Calculated properties

PBEsol predicts that orthorhombic ordered Hg0.75Zn0.25Se0.5Te0.5 (space group Pmm2) has a unit cell volume (8 atoms) of 238.7 Å³. LDA gives Au2In (space group I4/mmm) a unit cell volume of 108.9 Å³ and a number of atoms in the cell of 6. PBE gives orthorhombic PdSeS (space group Pca21) (remark: doubtful: it relaxed to a cell whose proportions differ from the given one's by over 8%) a unit cell volume of 280.8 Å³ and a number of formula units Z of 4. PBEsol gives rhombohedral ordered GaP0.2As0.6Sb0.2 (space group R3m) a unit cell volume (hexagonal axes, 30 atoms) of 698.3 Å³. PBE gives CaFe2Se4 (space group Fd-3m) (remark: not the ground state) a unit cell volume (56 atoms) of 1245 Å³ and a volume per atom of 22.23 Å³. r²SCAN+SOC predicts that Sc2Ir6B (space group Fm-3m) has a unit cell volume of 513.8 Å³ and a number of atoms in the cell of 36. r²SCAN predicts that rhombohedral Pt3AuSi6 (space group R-3m) has a unit cell volume (hexagonal axes) of 492.9 Å³ and a number of formula units Z of 3. PET-OMat-S (machine-learned potential) predicts that Sb2TiFeO6 (space group Pmm2) (remark: not the ground state) has a unit cell volume (10 atoms) of 141.1 Å³ and a volume per atom of 14.11 Å³. AM05 gives tetragonal BaNiSn3 (space group I4mm) a unit cell volume of 248.3 Å³, a number of atoms in the cell of 10 and a volume per atom of 24.83 Å³. HSEsol gives rhombohedral nickel trifluoride (space group R-3c) a unit cell volume (hexagonal axes, Z = 6) of 258.3 Å³. PBE predicts that trigonal CuZnO2 (space group P3m1) has a unit cell volume of 96.74 Å³ and a number of formula units Z of 2. SevenNet-l3i5 (machine-learned potential) predicts that orthorhombic manganese phosphide (MnP) (space group Pnma) has a unit cell volume of 95.58 Å³ and a number of atoms in the cell of 8. r²SCAN gives roquesite (copper indium sulfide) a unit cell volume of 339.2 Å³ and a number of formula units Z of 4. PET-OMat-S (machine-learned potential) gives hexagonal Ta2Ti3Si (space group P63/mmc) (remark: doubtful: it relaxed to a cell whose proportions differ from the given one's by over 8%) a unit cell volume of 202.1 Å³, a number of atoms in the cell of 12 and a volume per atom of 16.84 Å³. r²SCAN predicts that monoclinic V5C3H2 (space group C2/m) has a unit cell volume (Z = 2) of 171.0 Å³. r²SCAN+rVV10 predicts that cubic cesium auride (CsAu) (space group Fm-3m) has a unit cell volume (Z = 4) of 364.1 Å³. r²SCAN predicts that cubic MoPt3 (space group Pm-3m) has a unit cell volume of 61.65 Å³, a number of atoms in the cell of 4 and a volume per atom of 15.41 Å³. HSEsol predicts that α-copper gallium oxide has a unit cell volume (hexagonal axes) of 128.0 Å³ and a number of atoms in the cell of 12. r²SCAN+rVV10 predicts that trigonal MgInNpCl6 (space group P-31c) has a unit cell volume (18 atoms) of 537.3 Å³. r²SCAN+D3(BJ) gives triclinic C11H20N2O3 (space group P1) a unit cell volume of 292.7 Å³, a number of formula units Z of 1 and a volume per atom of 8.131 Å³. r²SCAN gives monoclinic U3CS (space group C2) a unit cell volume of 369.8 Å³, a number of atoms in the cell of 20 and a volume per atom of 18.49 Å³. BLYP predicts that orthorhombic LiSe (space group Immm) has a unit cell volume of 170.0 Å³ and a number of atoms in the cell of 8. PBEsol predicts that tetragonal LaScSb (space group I4/mmm) has a unit cell volume (Z = 4) of 331.7 Å³. SevenNet-l3i5+D3(BJ) (machine-learned potential) gives rhombohedral ordered In0.5Ga0.5AlO3 (space group R3) a unit cell volume (hexagonal axes, 30 atoms) of 297.5 Å³ and a volume per atom of 9.918 Å³.